WIr3 contact to ZnSe(001)
functional: r²SCAN with HSE06 band edges
remark: this method failed its lab check
barrier height Φ_Bn: 1.70 eV
barrier height Φ_Bp: 0.59 eV

BiPtTeO6 (P-31c)
functional: r2SCAN
minimum Te–O interatomic distance: 2.01 Å
minimum Pt–O interatomic distance: 2.05 Å
minimum Bi–O interatomic distance: 2.40 Å

Au2ZnGa (C2/c)
functional: r2SCAN
Au 5d electron count per atom (filled states): 9.7
gold 5d band centre (filled states only, Fermi level at zero): -4.94 eV
Zn 3d electron count per atom (filled states): 10
zinc 3d band centre (filled states only, Fermi level at zero): -7.63 eV
Ga 4s electron count per atom (filled states): 1.5
gallium 4s band centre (filled states only, Fermi level at zero): -6.28 eV

Hf2TiSe3S3 (P1), at 6 GPa
functional: r²SCAN+D3(BJ)
lowest Γ-point phonon frequency excluding acoustic modes (imaginary reported as negative): 65.33 1/cm

Ba2SH2 (P-3m1), pressurized to 3 GPa
functional: DD-r²SCANH
theoretical direct band gap: 4.139 eV

Nb7Cr (Cmmm)
functional: r2SCAN
lowest Γ-point phonon frequency excluding acoustic modes (imaginary reported as negative): 101.5 1/cm

SrFeCoP2 (I-4m2)
functional: r2SCAN
theoretical bandgap energy: 0.0 eV

ordered Mo0.5W1.5Ta (P2/m)
functional: r2SCAN
formation enthalpy: -0.1 eV/atom